First-principles data

compound  method  remark  bulk-crystal DC dielectric constant of the film material in the thickness direction  bulk electronic dielectric constant of the film material normal to the interface
rhombohedral Ga₂O₃(0001) on top of body-centered cubic W(111)  r2SCAN+rVV10  this method missed its lab check  17.9  3.95
t-ZrO₂(001) on top of MoTe₂ monolayer  r2SCAN+rVV10  this method missed its lab check  18.1  4.73